DFT results

[SevenNet-l3i5+D3(BJ) (machine-learned potential)] bixbyite aluminum oxide: cell volume V = 710.2 Å³, number of atoms in the cell = 80
[mBEEF] hcp indium: cell volume V (2 atoms) = 52.72 Å³
[r2SCAN+rVV10] In2TeSe5 in P2_12_12: cell volume V = 486.7 Å³, number of formula units Z = 2
[B3LYP] α-chromium(III) oxide: cell volume V (hexagonal axes) = 295.8 Å³, number of atoms in the cell = 30, volume per atom = 9.860 Å³
[PBEsol] Pb3HgTe4 in R3m: cell volume V (hexagonal axes) = 1005 Å³, number of atoms in the cell = 24
[r2SCAN+rVV10] HfSn3S7Se in P3m1: cell volume V (12 atoms) = 279.6 Å³
[HSE06] Ca3Zr2Ta2O12 in R3: cell volume V (hexagonal axes) = 1500 Å³, number of formula units Z = 6
[r²SCAN] Mg2MnAl3 in Cmcm: cell volume V (24 atoms) = 412.6 Å³